DFT results

FeGeOS (space group P4/nmm) by rev-vdW-DF2 → unit cell volume (Z = 2) 144.2 Å³
MnNiAl₂ (space group P4/mmm) by PBEsol → unit cell volume 48.68 Å³, number of formula units Z 1
beta-tin elemental silicon (space group I4₁/amd) by MACE-MPA-0 (machine-learned potential) → unit cell volume (4 atoms) 60.70 Å³
MgMnTi₂O₆ (space group R3) by PET-OMat-S (machine-learned potential) → unit cell volume (hexagonal axes, 30 atoms) 326.6 Å³
Li₅B₆C₆ (space group P-31m) by r2SCAN → unit cell volume 136.7 Å³, number of atoms in the cell 17
Pb₄HgS₃Se₂ (space group I4mm) by MACE-MPA-0 (machine-learned potential) → unit cell volume (Z = 2) 552.0 Å³, volume per atom 27.60 Å³
CsY₃O₅ (space group Pnma) by r2SCAN+rVV10 → unit cell volume 625.7 Å³, number of formula units Z 4, volume per atom 17.38 Å³
CuSn₅O₆ (space group P4mm) by r2SCAN+D3(BJ) → unit cell volume 198.6 Å³, number of formula units Z 1
CSe2 (space group P42/mnm) by rVV10 → unit cell volume 176.4 Å³, number of atoms in the cell 6, volume per atom 29.40 Å³
CdZnSeTe (space group P3m1) by Stillinger-Weber (force field) → unit cell volume (4 atoms) 112.3 Å³
NbTi₄N₅ (space group R-3m) by r2SCAN → unit cell volume (hexagonal axes, Z = 3) 291.9 Å³
LiCuO₂ (space group C2/m) by r2SCAN+U+rVV10 → unit cell volume (Z = 2) 72.72 Å³, volume per atom 9.090 Å³